| Formula | Space group | System | Theory | Remark | Result | lab value |
|---|---|---|---|---|---|---|
| LaMoN3 | P4mm | - | r²SCAN | - | real part of the dielectric function at 633 nm 11; absorptive part ε2 of the complex permittivity for 633 nm light 3.4 | - |
| tetragonal niobium arsenide (001)/cubic germanium (100), lattice match 2 | - | - | r²SCAN+rVV10 | - | shortest interatomic distance across the interface 2.58 Å | - |
| K2UO2(C2O4)(SO4)·3H2O | P-1 | - | r²SCAN+U | - | Vzz(U) 108 ×10²¹ V/m²; U quadrupolar asymmetry parameter ηQ 0.16; Vzz(S) 4.47 ×10²¹ V/m²; S quadrupolar asymmetry parameter ηQ 0.11; absolute value of eQV_zz/h at the sulfur nucleus 7.50 MHz; highest NQR transition frequency for S 3.76 MHz | - |
| LiPa3U3S8 | R-3m | - | r²SCAN | - | magnetisation μ0M 0.091 T | - |
| RbSn2Cl5 | I4/mcm | - | r²SCAN+rVV10 and r²SCAN | - | IR intensity summed over all modes 1764 km/mol; highest polar LO phonon frequency 264 cm-1 | - |
| VW | Cmmm | - | r²SCAN | - | imaginary dielectric function ε2 (interband only) at 3 eV 18; imaginary dielectric function ε2 (interband only) at 5 eV 21 | - |
| B5P3BiSb | R3m | - | OFR2 | doubtful: it includes the strain energy of another functional's geometry | E_form 0.13 eV atom⁻¹ | - |
| Ga2O3 | P63/mmc | - | PET-MAD-S 1.6 (machine-learned potential) | - | mean κ_lat (T = 300 K) 6.606 W/(m·K); κL perpendicular to c at 300 K 6.509 W/(m·K); κL along the c axis at 300 K 6.799 W/(m·K); average κL at 300 K (isotopically pure) 6.638 W/(m·K) | Ga2O3 (β, C2/m): thermal conductivity 21 W/(m K) |
| MgCu2GeTe4 | I-42m | Hg-on-Cu substitution, site fraction 1/10 | HSE | doubtful: it includes the strain energy of another functional's geometry | substitution energy E_sub 0.82 eV | - |
| NaAgS2O3·H2O | Pc | - | r²SCAN | - | C11 63.8 GPa; C12 26.1 GPa; C13 33.5 GPa; C22 39.9 GPa; C23 23.6 GPa; C33 44.1 GPa | - |
| Ca3Pd2Au7 | C2/m | (100) slab, 4.5-Å-thick slab | MS0 | doubtful | electron work function 3.89 eV | - |
| NaYbMnO3 | Cmcm | - | r²SCAN+U | - | net spin moment 0.00 μ_B/atom | - |